First-principles data

Task: estimate the r2SCAN result for BaPd2Zn [No. 59].
Answer: real dielectric function ε_1(633 nm) -3.8 and ε″(633 nm) 11

Q: What does r2SCAN give for yttrium dicarbide [No. 12]?
A: The real dielectric function ε_1(633 nm) is 1.5 and the ε″(633 nm) is 9.6.

Q: What does r2SCAN give for Fe2IrPt [No. 139]?
A: The real dielectric function ε_1(633 nm) is 12 and the ε″(633 nm) is 48.

Task: estimate the r2SCAN result for Sr3Pd4Si2 [No. 12].
Answer: real dielectric function ε_1(633 nm) -1.8 and ε″(633 nm) 10

Q: What does r2SCAN give for YRhIn2 [No. 63]?
A: The real dielectric function ε_1(633 nm) is -0.52 and the ε″(633 nm) is 15.

Q: What does r2SCAN give for ZrNiRhAl [No. 216]?
A: The real dielectric function ε_1(633 nm) is 6.2 and the ε″(633 nm) is 14.

Task: estimate the r2SCAN result for Sr2Pd2ZnAl [Ibam].
Answer: real dielectric function ε_1(633 nm) -10 and ε″(633 nm) 13

Task: estimate the r2SCAN result for Ca4ScHf3As8 [No. 166].
Answer: real dielectric function ε_1(633 nm) 6.2 and ε″(633 nm) 14

Task: estimate the r2SCAN result for Ba2Zr2O5 [No. 74].
Answer: real dielectric function ε_1(633 nm) 3.8 and ε″(633 nm) 2.4

Q: What does r2SCAN give for YbCu2 [No. 74]?
A: The real dielectric function ε_1(633 nm) is -8.4 and the ε″(633 nm) is 16.

Task: estimate the r2SCAN result for Mg2Ag8In [Imm2].
Answer: real dielectric function ε_1(633 nm) -20 and ε″(633 nm) 6.3

Task: estimate the r2SCAN result for CoRhPd2As2 [No. 115].
Answer: real dielectric function ε_1(633 nm) 2.1 and ε″(633 nm) 21

Q: What does r2SCAN give for Sc3Ni2Si4 [No. 12]?
A: The real dielectric function ε_1(633 nm) is 3.1 and the ε″(633 nm) is 19.

Q: What does r2SCAN give for CaRh2Si [No. 194]?
A: The real dielectric function ε_1(633 nm) is -4.8 and the ε″(633 nm) is 18.

Task: estimate the r2SCAN result for Ca2Mg12Al7 [No. 147].
Answer: real dielectric function ε_1(633 nm) -24 and ε″(633 nm) 32

Q: What does r2SCAN give for Sr2Ag3Al4Si [P-4m2]?
A: The real dielectric function ε_1(633 nm) is -4.4 and the ε″(633 nm) is 20.